First-principles data

PBEsol run on Rb2Pd3S4 (space group Fmmm) finished: conventional cell volume = 872.4 Å³, number of formula units Z = 4
MACE-MPA-0 (machine-learned potential) run on Ni₄Ti (space group I4/m, tetragonal) finished: conventional cell volume (10 atoms) = 116.8 Å³
HSE06 run on ZnMo₂Ti₃ (space group P4/mmm, tetragonal) finished: unit cell volume = 94.85 Å³, number of formula units Z = 1
HISS run on InHg₂CuSe₄ (space group I-4, tetragonal) finished: unit-cell volume = 424.2 Å³, number of atoms in the cell = 16
r2SCAN run on LiTm2Mg2Re (space group P4/mmm) finished: conventional cell volume (6 atoms) = 134.3 Å³
r2SCAN run on Lu₅Si₃B (space group P6₃/mcm, hexagonal) finished: unit cell volume = 363.8 Å³, number of formula units Z = 2, volume per atom = 20.21 Å³
PBEsol run on W₂Ti (space group Fmmm, orthorhombic) finished: volume of the conventional unit cell (Z = 4) = 188.2 Å³, volume per atom = 15.68 Å³
SevenNet-0 (machine-learned potential) run on rutile NbO₂ (space group P4₂/mnm, tetragonal) finished: cell volume = 73.30 Å³, number of formula units Z = 2
HSE06 run on Cu₃Au₄Ru (space group Pmmm, orthorhombic) finished: unit cell volume = 120.4 Å³, number of atoms in the cell = 8
PET-OMat-S (machine-learned potential) run on PtCaSi₃ (space group Cmmm, orthorhombic) finished: unit cell volume = 374.2 Å³, number of atoms in the cell = 20
r2SCAN run on PdIrV₂ (space group P4/mmm, tetragonal) finished: conventional cell volume = 55.24 Å³, number of atoms in the cell = 4, volume per atom = 13.81 Å³
optB88-vdW run on calcite-type FeBO₃ (space group R-3c, rhombohedral) finished: conventional cell volume (hexagonal axes, Z = 6) = 271.2 Å³
r2SCAN run on PbGa₃Zn₂Sr₂Ba₃ (space group P-6m2, hexagonal) finished: conventional cell volume = 334.1 Å³, number of formula units Z = 1
r²SCAN+D4 run on Fr₅SbTe₄ (space group Cm, monoclinic) finished: unit cell volume = 1368 Å³, number of atoms in the cell = 20
r2SCAN run on Zn₆AuAg₂ (space group C2/c, monoclinic) finished: cell volume = 549.0 Å³, number of formula units Z = 4
r2SCAN run on Ir₄NdB₄ (space group P4₂/n, tetragonal) finished: cell volume = 232.9 Å³, number of atoms in the cell = 18
PBE run on AlRh (space group P6₃/mmc, hexagonal) finished: volume of the conventional unit cell (Z = 2) = 57.41 Å³
optPBE-vdW run on SrCuAgTe2 (space group I-4m2) finished: volume of the unit cell (Z = 2) = 269.0 Å³
r2SCAN run on SnZn₈Ge₃O₁₆ (space group Cm, monoclinic) finished: unit cell volume = 605.5 Å³, number of formula units Z = 2, volume per atom = 10.81 Å³
PBE run on Ge₅Si (space group P-3m1, trigonal) finished: cell volume = 281.6 Å³, number of atoms in the cell = 12
PBE+D3(BJ) run on ZrPtS4 (space group P2/m) finished: volume of the conventional unit cell = 117.8 Å³, number of atoms in the cell = 6, volume per atom = 19.64 Å³
EAM (force field) run on Al₄Co₃Pt (space group Im-3m, cubic) finished: cell volume = 213.1 Å³, number of formula units Z = 2
r²SCAN+rVV10 run on Zn₃HgMg₂S₆ (space group P3m1, trigonal) finished: volume of the conventional unit cell (12 atoms) = 256.2 Å³
r2SCAN run on Li12Bi3Sb (space group Imm2) finished: unit cell volume = 656.9 Å³, number of formula units Z = 2
r²SCAN+D3(BJ)-ATM run on Al₆Ga₄TiHf (space group I-42m, tetragonal) finished: cell volume = 407.5 Å³, number of formula units Z = 2
EAM (force field) run on TiTaMo2 (space group Imm2) finished: cell volume (Z = 2) = 132.6 Å³, volume per atom = 16.58 Å³
LDA run on Ru₅NiMoTi (space group Pmm2, orthorhombic) finished: cell volume V = 105.0 Å³, number of atoms in the cell = 8
optB86b-vdW run on Pb₃MgS₃Se (space group R3m, rhombohedral) finished: volume of the conventional unit cell (hexagonal axes, 24 atoms) = 593.8 Å³, volume per atom = 24.74 Å³
r²SCAN+rVV10 run on SeO₂ (space group P6₃/m, hexagonal) finished: unit cell volume = 582.5 Å³, number of formula units Z = 12
r²SCAN+rVV10 run on Zn₃CdSe₄ (space group P2₁, monoclinic) finished: unit cell volume = 761.3 Å³, number of formula units Z = 4, volume per atom = 23.79 Å³
PBE run on Cd₃S₂Se (space group P3m1, trigonal) finished: unit cell volume (6 atoms) = 163.7 Å³, volume per atom = 27.29 Å³
r2SCAN run on Pd₃Rh₃Sc₅Y (space group Imm2, orthorhombic) finished: unit cell volume (Z = 2) = 426.8 Å³